Simulation summary

Task: estimate the r2SCAN meta-GGA result for Li4GeO4 (space group Cmcm).
Answer: gap slope with pressure 48.4 meV/GPa, theoretical gap slope with log volume -4.39 eV, theoretical least direct gap slope with log volume -4.39 eV and hydrostatic bulk modulus 90.6 GPa

Task: estimate the rev-vdW-DF2 result for strontium peroxide (SrO2) (space group Cmce, No. 64).
Answer: net moment 0.0 μB/atom

Q: What does r2SCAN meta-GGA give for La3Ni4 (space group Cmcm, No. 63)?
A: The resistivity times mean free path along worst axis is 32.0 ×10⁻¹⁶ Ω m².

Q: What does r2SCAN+rVV10 give for C4O2SCl4 (space group C2/c, No. 15)?
A: The energy of formation is -0.2 eV/atom.

Task: estimate the r2SCAN+U result for CuWO4 (space group P-1).
Answer: volume 14 Å³/atom

Task: estimate the r2SCAN+rVV10 result for Si0.5B0.22Y0.18Al0.1O1.75 glass (remark: a learned potential made the glass).
Answer: mean Born charge (Al) 2.69 e, mean Born charge (B) 2.22 e, mean Born charge (O) -1.72 e, mean Born charge (Si) 3.24 e and mean Born charge (Y) 3.54 e

Task: estimate the r2SCAN+rVV10 with HSE06 band edges result for Na on Ba's site in Ba3P2Se8 (space group P21/c) (site 4e at 0.42 0.52 0.33).
Answer: zero phonon line (electron capture at charge 0) 1.67 eV, relaxation energy (electron capture at charge 0) 0.82 eV, mean phonon energy (electron capture at charge 0) 23 meV, lower bound on the Huang Rhys factor (electron capture at charge 0) 35.1, classical barrier to nonradiative capture (electron capture at charge 0) 0.22 eV and emission peak if radiative (electron capture at charge 0) 0.85 eV

Q: What does r2SCAN meta-GGA give for Rh12ZnB6 (space group Im-3, No. 204)?
A: The nearest neighbours (B–B) is 1.82 Å, the nearest neighbours (Rh–B) is 2.08 Å and the nearest neighbours (Rh–Zn) is 2.71 Å.

Task: estimate the r2SCAN+D3(BJ) result for Hf2S2SeTe (space group Cm).
Answer: volume 25 Å³/atom

Task: estimate the r2SCAN+U and PBEsol+U result for bismuth nickel manganese oxide (Bi2NiMnO6) (space group C2/c, No. 15).
Answer: electronic permittivity 8.65, ionic permittivity 39.4, refractive index 2.94, birefringence 0.113, reflectance below the gap 0.243 and electronic polarisability 20.1 Å³ per formula unit

Task: estimate the r2SCAN meta-GGA result for NiCu5In2 (space group P4/mmm).
Answer: absorption of a small sphere in water (400 to 700 nm) 23 μm²/μm³ and absorption of a small sphere in water (700 to 1350 nm) 3.5 μm²/μm³

Task: estimate the GGA-PBEsol result for B2NP (space group Pmn21, No. 31).
Answer: volume 9 Å³/atom

Q: What does r2SCAN+rVV10 give for selenium (Se) (space group P212121, No. 19)?
A: The theoretical band gap is 1.6 eV.
Experimentally, Se (P3121) has a band gap of 1.8 eV (0 K).

Q: What does r2SCAN meta-GGA give for Fe3Al2Ge (space group P63/mmc, No. 194)?
A: The states at the Fermi level per eV per atom of its element (Fe 3d) is 0.49, the states at the Fermi level per eV per atom of its element (Al 3p) is 0.10, the states at the Fermi level per eV per atom of its element (Ge 4s) is 0.008 and the states at the Fermi level per eV per atom of its element (Ge 4p) is 0.15.

Q: What does r2SCAN meta-GGA give for LiCa2NS (space group P4/mmm, No. 123)?
A: The mean electron mass is 0.41 m_e.

Task: estimate the r2SCAN meta-GGA result for Y2MgCBi (space group P4/mmm, No. 123).
Answer: interband ε2 (3 eV) 13 and interband ε2 (5 eV) 7.1

Q: What does GGA-PBEsol give for Ta8Co3Si (space group P422, No. 89)?
A: The longitudinal speed of sound in a polycrystal is 4.923 km/s, the transverse speed of sound in a polycrystal is 2.521 km/s and the elastic Debye temperature is 338.6 K.

Task: estimate the r2SCAN meta-GGA result for chalcopyrite cadmium silicon phosphide.
Answer: thermal expansion at 300 K (a) 7.9 ppm/K, thermal expansion at 300 K (b) 7.9 ppm/K and thermal expansion at 300 K (c) -0.5 ppm/K
As measured, CdSiP2 (I-42d) has a linear thermal expansion coefficient of 11 10⁻⁶/K (along a, 300 to 570 K) and a linear thermal expansion coefficient of 0 10⁻⁶/K (along c, 300 to 570 K).

Task: estimate the r2SCAN+U result for 6H-perovskite Ba3NiIr2O9.
Answer: mean Bader charge (Ba) 1.62 e, mean Bader charge (Ni) 1.43 e, mean Bader charge (Ir) 1.91 e and mean Bader charge (O) -1.12 e

Task: estimate the r2SCAN+U result for KFeInF6 (space group C2/c, No. 15).
Answer: net moment 0.4 μB/atom

Task: estimate the TASK result for CdZnSi2As4 (space group I-4, No. 82).
Answer: theoretical smallest direct gap 1.955 eV

Q: What does r2SCAN+rVV10 give for Rb2RhNp2S6 (space group C2/m)?
A: The site moments (Rh) is 0.09 μB and the site moments (Np) is 3.25 μB.

Q: What does r2SCAN+SOC give for the (100) Pb5SSe2Te2 surface (space group I4mm, No. 107) (9.3 Å film) (remark: doubtful: it includes the strain energy of another functional's geometry)?
A: The surface energy is 0.2 J/m2.

Task: estimate the r2SCAN meta-GGA result for D023-VAl3 (space group I4/mmm).
Answer: absorption of a small sphere in water (400 to 700 nm) 11 μm²/μm³ and absorption of a small sphere in water (700 to 1350 nm) 4.9 μm²/μm³